Simulation summary

At the r2SCAN level, Ag2GeMoO6 (R3) shows a magnetic moment per formula unit of 0.00 μB.
At the r2SCAN+rVV10 level, As2Ge2In2Sr (R-3m, rhombohedral) shows a magnetic moment per formula unit of 0.00 μB.
At the r2SCAN level, Cu4FeV (Cmmm, orthorhombic) (remark: doubtful) shows a magnetic moment per formula unit of 0.00 μB.
At the r2SCAN+rVV10 level, ISbSr2 (R-3m, rhombohedral) shows a magnetic moment per formula unit of 0.00 μB.
At the r2SCAN level, LaFe2SiB (I4mm) shows a magnetic moment per formula unit of 0.00 μB.
According to HSE06, Ba2SSe (R-3m, rhombohedral) has a magnetic moment per formula unit of 0.00 μB.
At the r2SCAN+U+rVV10 level, AsFO4V (C2/c, monoclinic) shows a magnetic moment per formula unit of 0.00 μB.
According to r2SCAN+U, Sr2V3O9 (Cc) has a magnetic moment per formula unit of 0.00 μB.